crystal  space group  system  method  calculated VBM–CBM gap [eV]
Al2OS5Si2  Cm  -  DFT-PBEsol  1.84
NaO4PbRb3  P21/c  -  hybrid DFT (HSE06)  3.15
C5Cl3MnO5Sn  P21/c  (001) in-plane biaxial strain of -2%  hybrid DFT (HSE06)  4.70
MoGaB4  P6/mmm  -  hybrid DFT (HSE06)  0.00
Ba6SSe3Te2  C2/m  -2.4% biaxial strain in (100), no Poisson relaxation  DFT (r2SCAN)  1.95
Br4ClGa2I  P1  -  rVV10  1.44
InN6Sc5  P2/m  -  DFT (r2SCAN)  0.92
F2Mn3O4  P21/c  -  hybrid DFT (HSE06)  1.72